First-principles data

AgCuAl₂ (No. 156) / PET-MAD-S 1.6 (machine-learned potential) / volume of the conventional unit cell (Z = 1): 60.43 Å³
Li₇AsN₄ (No. 215) / r2SCAN meta-GGA / volume of the conventional unit cell: 108.4 Å³ / number of formula units Z: 1